Simulation summary

CNa$_6$Te in P$\bar{6}$m2
functional: PBE
unit cell volume (Z = 1): 207.2 Å³

cubic Laves phase Cu$_2$Mg
functional: MACE-MPA-0 (a learned potential that was trained on PBE), at its own relaxed structure and not DFT's
unit cell volume (24 atoms): 349.7 Å³

Cu$_2$TaTi in Fm$\bar{3}$m
functional: r2SCAN+SOC
unit-cell volume (16 atoms): 232.1 Å³

zirconium germanate (ZrGeO$_4$) in P$\bar{4}$m2
functional: PBEsol
volume of the unit cell: 63.28 Å³
number of formula units Z: 1

thortveitite-type lutetium pyrosilicate
functional: MACE-MPA-0 (machine-learned potential)
unit cell volume (Z = 2): 280.1 Å³
volume per atom: 12.73 Å³

Pb$_4$Se$_5$Sn in R$\bar{3}$m
functional: r2SCAN
cell volume (hexagonal axes, 30 atoms): 871.5 Å³

Ta4NbC5 in I4/m
functional: PBEsol
conventional cell volume: 219.1 Å³
number of atoms in the cell: 20

AgBi$_2$Pt in P$\bar{3}$m1
functional: r2SCAN+SOC
unit cell volume: 98.34 Å³
number of atoms in the cell: 4
volume per atom: 24.59 Å³

FeMn$_2$Sn in Ama2
functional: MACE-MPA-0 (machine-learned potential)
unit cell volume (16 atoms): 226.8 Å³

CdHg$_2$Te$_5$Zn$_2$ in R3m
functional: Stillinger-Weber (force field)
cell volume V (hexagonal axes, 30 atoms): 944.0 Å³
volume per atom: 31.47 Å³

zircon-type LuVO4 in I41/amd
functional: B3LYP+SOC
unit-cell volume: 314.4 Å³
number of atoms in the cell: 24
volume per atom: 13.10 Å³

AuSn4Sb5 in Fmmm
functional: PET-OMat-S (machine-learned potential)
cell volume (40 atoms): 1134 Å³
volume per atom: 28.34 Å³

Cu$_4$F$_{12}$Rb$_3$ in Im$\bar{3}$m
functional: PBEsol
volume of the conventional unit cell (38 atoms): 506.5 Å³

manganese gallium nitride (Mn$_3$GaN) in Cmcm
functional: r2SCAN
unit cell volume: 245.8 Å³
number of atoms in the cell: 20

Se$_6$TiVZr in Cm
functional: rVV10
volume of the unit cell: 428.2 Å³
number of atoms in the cell: 18

RhTaTi in Cmcm
functional: r2SCAN
conventional cell volume (Z = 4): 190.6 Å³